We ran r2SCAN with HSE06 band edges on a Fe_Hf center in HfS2 in Fd-3m (in the growth that favours it most) (remark: further charges may be stable) and found that its formation energy with Fermi level at valence band top (charge +4) is 1.77 eV, its formation energy with Fermi level at valence band top (charge +3) is 0.93 eV, its formation energy with Fermi level at valence band top (charge +1) is 1.14 eV, its formation energy with Fermi level at valence band top (charge 0) is 1.58 eV, its formation energy with Fermi level at valence band top (charge -1) is 2.14 eV and its formation energy with Fermi level at valence band top (charge -2) is 3.39 eV.
We ran r2SCAN with HSE06 band edges on a F_i center in Hg2(AsO4)F in C2/c (in equilibrium with the phases into which the crystal would decompose) (remark: further charges may be stable) and found that its formation energy with Fermi level at valence band top (charge 0) is 1.95 eV and its formation energy with Fermi level at valence band top (charge -1) is 2.53 eV.
We ran r2SCAN with HSE06 band edges on a Mg_Al center in CuAl3P2Se2 in P-4m2 (site 2f at 0.5 0.5 0.26, in the growth that favours it most) and found that its formation energy with Fermi level at valence band top (charge 0) is 1.72 eV and its formation energy with Fermi level at valence band top (charge -1) is 1.90 eV.
We ran r2SCAN+rVV10 with HSE06 band edges on a H_i center in Cd2SeS in P-4m2 (in the growth that favours it most) (remark: further charges may be stable) and found that its formation energy with Fermi level at valence band top (charge +1) is 0.30 eV and its formation energy with Fermi level at valence band top (charge -1) is 3.64 eV.
We ran r2SCAN+rVV10 with HSE06 band edges on a Rb_Pt center in Rb2Pt3S4 in Fmmm (site 8e at 0.25 0.25 0, in the growth that favours it most) (remark: further charges may be stable) and found that its formation energy with Fermi level at valence band top (charge 0) is 2.57 eV and its formation energy with Fermi level at valence band top (charge -1) is 3.21 eV.
We ran r2SCAN+rVV10 with HSE06 band edges on a H_i center in MgCd2ZnTe4 in I-4 (in the growth that favours it most) and found that its formation energy with Fermi level at valence band top (charge +1) is 0.95 eV and its formation energy with Fermi level at valence band top (charge -1) is 3.15 eV.
We ran r2SCAN with HSE06 band edges on Al on Be's site in BeGeAs2 in I-42d (in the growth that favours it most) and found that its formation energy with Fermi level at valence band top (charge +1) is -0.06 eV and its formation energy with Fermi level at valence band top (charge 0) is 1.20 eV.
We ran r2SCAN+rVV10 with HSE06 band edges on an O_S center in WS2 in P-6m2 (site 2g at 0 0 0.4, in the growth that favours it most) and found that its formation energy with Fermi level at valence band top (charge 0) is 0.45 eV.
When a N_As center in BeAs2 in C2/c (site 8f at 0.17 0.06 0.93, in the growth that favours it most) is calculated with r2SCAN with HSE06 band edges, the formation energy with Fermi level at valence band top (charge 0) is 2.96 eV and the formation energy with Fermi level at valence band top (charge -2) is 5.23 eV.
When a Si_i center in La4SiO8 in Pnma (in the growth that favours it most) is calculated with r2SCAN with HSE06 band edges (remark: further charges may be stable), the formation energy with Fermi level at valence band top (charge +4) is -10.29 eV, the formation energy with Fermi level at valence band top (charge +3) is -6.59 eV, the formation energy with Fermi level at valence band top (charge +2) is -3.93 eV and the formation energy with Fermi level at valence band top (charge 0) is 3.86 eV.
When a Li_Cd center in Cu2CdSnSe2S2 in Fmm2 (in the growth that favours it most) is calculated with r2SCAN with HSE06 band edges, the formation energy with Fermi level at valence band top (charge 0) is 0.62 eV and the formation energy with Fermi level at valence band top (charge -1) is 0.67 eV.
We ran r2SCAN with HSE06 band edges on a Si_B center in Ca4LaO(BO3)3 in Cm (site 4b at 0.31 0.2 0.76, in the growth that favours it most) and found that its formation energy with Fermi level at valence band top (charge +1) is -2.29 eV and its formation energy with Fermi level at valence band top (charge -1) is 6.65 eV.
We ran r2SCAN with HSE06 band edges on a Cl_O center in LiZn(CO3)(OH) in Pmn21 (site 2a at 0 0.53 0.94, in the growth that favours it most) and found that its formation energy with Fermi level at valence band top (charge +1) is -1.24 eV and its formation energy with Fermi level at valence band top (charge -1) is 7.36 eV.
We ran r2SCAN with HSE06 band edges on a Hf_Y center in YOF in Pnma (in the growth that favours it most) (remark: further charges may be stable) and found that its formation energy with Fermi level at valence band top (charge +1) is -3.97 eV.
We ran r2SCAN with HSE06 band edges on a Mo_Si center in sinoite (Si2ON2) (in the growth that favours it most) (remark: further charges may be stable) and found that its formation energy with Fermi level at valence band top (charge +2) is -0.53 eV, its formation energy with Fermi level at valence band top (charge +1) is 0.62 eV, its formation energy with Fermi level at valence band top (charge 0) is 3.15 eV, its formation energy with Fermi level at valence band top (charge -1) is 8.35 eV, its formation energy with Fermi level at valence band top (charge -2) is 13.50 eV and its formation energy with Fermi level at valence band top (charge -3) is 19.29 eV.
We ran r2SCAN+rVV10 with HSE06 band edges on an O_Sb center in In3AlSb4 in P-43m (in the growth that favours it most) and found that its formation energy with Fermi level at valence band top (charge +1) is 3.88 eV, its formation energy with Fermi level at valence band top (charge 0) is 4.31 eV, its formation energy with Fermi level at valence band top (charge -1) is 4.38 eV, its formation energy with Fermi level at valence band top (charge -2) is 5.58 eV and its formation energy with Fermi level at valence band top (charge -3) is 6.85 eV.
When a Mo_i center in cubic Sc2O3 in Ia-3 (in the growth that favours it most) is calculated with r2SCAN with HSE06 band edges (remark: further charges may be stable), the formation energy with Fermi level at valence band top (charge 0) is 5.32 eV.
We ran r2SCAN with HSE06 band edges on a F_O center in Ba2BiTaO6 in C2/m (site 8j at 0.03 0.27 0.31, in the growth that favours it most) (remark: The perfect crystal gains by a distortion that a defect or a carrier set off in another calculation, so it is probably unstable at 0 K, and these numbers are for the undistorted form) and found that its formation energy with Fermi level at valence band top (charge +1) is -0.64 eV, its formation energy with Fermi level at valence band top (charge 0) is 2.18 eV and its formation energy with Fermi level at valence band top (charge -1) is 5.22 eV.
We ran r2SCAN with HSE06 band edges on a N_Al center in In2AlN3 in Cmc21 (in equilibrium with the phases into which the crystal would decompose) (remark: further charges may be stable) and found that its formation energy with Fermi level at valence band top (charge +2) is 4.07 eV and its formation energy with Fermi level at valence band top (charge +1) is 4.95 eV.
When a P_Si center in high-BaSi2O5 (site 8f at 0.07 0.11 0.77, in the growth that favours it most) is calculated with r2SCAN with HSE06 band edges, the formation energy with Fermi level at valence band top (charge +1) is -2.68 eV and the formation energy with Fermi level at valence band top (charge -1) is 7.34 eV.
When interstitial Zn in Zn4V2O9 in P21 (in the growth that favours it most) is calculated with r2SCAN with HSE06 band edges, the formation energy with Fermi level at valence band top (charge +2) is -3.25 eV and the formation energy with Fermi level at valence band top (charge 0) is 2.56 eV.
When an O_S center in BiRhS in P213 (in the growth that favours it most) is calculated with r2SCAN with HSE06 band edges (remark: further charges may be stable), the formation energy with Fermi level at valence band top (charge 0) is 1.22 eV.
When a V_Rb center in RbH2PO3 in P21/c (site 4e at 0.4 0.24 0.49, in equilibrium with the phases into which the crystal would decompose) is calculated with r2SCAN with HSE06 band edges (remark: further charges may be stable), the formation energy with Fermi level at valence band top (charge 0) is 2.97 eV and the formation energy with Fermi level at valence band top (charge -1) is 5.36 eV.
We ran r2SCAN+rVV10 with HSE06 band edges on a Fe_Si center in Si2Se3S in Cm (in the growth that favours it most) (remark: further charges may be stable) and found that its formation energy with Fermi level at valence band top (charge +1) is 1.06 eV, its formation energy with Fermi level at valence band top (charge 0) is 1.20 eV, its formation energy with Fermi level at valence band top (charge -1) is 2.26 eV and its formation energy with Fermi level at valence band top (charge -2) is 5.33 eV.